First-principles data

Formula & Space group & Case & Theory & Margin of the class by G0W0 [eV] & Inversion energy by G0W0 (negative if inverted) [eV] & Lasting inversion energy by G0W0 [eV] \\
\hline
Sb2PoTe2 & R-3m & start: HSE06 & G0W0 from HSE06 with spin-orbit coupling & 0.26 & -0.26 & -0.26 \\